First-principles data

## YSi2 in P6/mmm, dilute Al solute
r²SCAN results
remark: it replaces Si
solution energy referenced to the solute chemical potential at saturation: -0.15 eV
solute relaxation volume: 4.1 Å³ per solute atom
vacancy–solute binding energy at the most strongly binding neighbor site: -0.23 eV

## Sr2Cu2O5 in Pbam, dilute Co solute
r²SCAN results
remark: it replaces Cu
solution energy referenced to the solute chemical potential at saturation: -0.24 eV
solute relaxation volume: 1.8 Å³ per solute atom
magnetic moment m of the solute: 2.3 μB